DFT results

With r2SCAN meta-GGA, we obtain for YAgZnIn intermetallic (F-43m) an ε′(633 nm) of -11 and an imaginary relative permittivity (2nk) at 633 nm of 30.
With r2SCAN meta-GGA, we obtain for Sc6IrAu5 (Cmmm) an ε′(633 nm) of -3.9 and an imaginary relative permittivity (2nk) at 633 nm of 6.5.